According to PET-MAD-S 1.6 (machine-learned potential), Si<sub>8</sub>Ti<sub>2</sub>VW (space group #21) has a unit cell volume (Z = 2) of 319.1 Å³.

At the DFT-r2SCAN level, AsBi<sub>3</sub>O<sub>7</sub> (space group #20) shows a cell volume V (Z = 4) of 612.5 Å³.

According to r2SCAN+rVV10, GeHfSeTe<sub>2</sub> (space group #11) has a volume of the unit cell of 293.9 Å³ and a number of atoms in the cell of 10.

At the DFT-r2SCAN level, Ti3TaGa2C2 (space group P3m1) shows a cell volume V (8 atoms) of 109.7 Å³.

At the DFT-r2SCAN level, CTiTlZr (space group #164) shows a volume of the unit cell of 135.6 Å³ and a number of atoms in the cell of 8.

According to DFT-PBEsol, PtRh<sub>4</sub>Ti (space group #216) has a cell volume V (24 atoms) of 354.1 Å³.

At the r2SCAN+rVV10 level, BaO<sub>3</sub>Sr<sub>2</sub> (space group #71) shows a unit-cell volume of 219.8 Å³ and a number of formula units Z of 2.

According to DFT-r2SCAN, Ni<sub>2</sub>Pd<sub>13</sub> (space group #2) has a conventional cell volume (15 atoms) of 217.9 Å³ and a volume per atom of 14.53 Å³.

At the r2SCAN+rVV10 level, GeSb<sub>6</sub> (space group #166) shows a cell volume V (hexagonal axes, Z = 3) of 574.8 Å³ and a volume per atom of 27.37 Å³.

According to r2SCAN+U, FeKO<sub>4</sub>Si (space group #9) has a unit-cell volume (28 atoms) of 426.7 Å³.

At the DFT-r2SCAN level, Cd<sub>2</sub>CuSc<sub>3</sub>Si<sub>2</sub>Zn (space group #38) shows a unit cell volume (18 atoms) of 320.9 Å³.

At the BEEF-vdW level, Sb2Se3 (space group C2/m) shows a cell volume V (Z = 2) of 299.3 Å³ and a volume per atom of 29.93 Å³.

According to SevenNet-0 (machine-learned potential), orthorhombic tin monosulfide (space group #62) has a cell volume (Z = 4) of 205.2 Å³.

At the DFT-PBEsol level, TaSTe (space group F-43m) shows a volume of the conventional unit cell of 1138 Å³ and a number of formula units Z of 16.

According to DFT-r2SCAN, Nb<sub>2</sub>Ni<sub>5</sub> (space group #72) has a volume of the unit cell (Z = 4) of 350.6 Å³.

According to DFT-PBE, CoLaPd<sub>4</sub> (space group #123) has a conventional cell volume of 205.8 Å³ and a number of formula units Z of 2.